Li9NO3 in #221 by HLE16 -> imaginary part of the refractive index at 193 nm 0.390, n∞ (orientational average) 1.716, birefringence Δn (ne − no) 0.000